Compound & Symmetry & Method & Result \\
\hline
Y2O(CN2)2 & C2/c & r²SCAN & hull distance 46 meV/atom; cohesive energy 6.51 eV/atom; crystallographic density Dx 4.27 g/cc \\
WNBr3 & No. 2 & r2SCAN+rVV10 & hull distance 0.0 meV/atom; cohesive energy 4.10 eV/atom; crystallographic density Dx 5.26 g/cc; formation energy E_f calculated with spin–orbit coupling (SOC) -0.558 eV/atom \\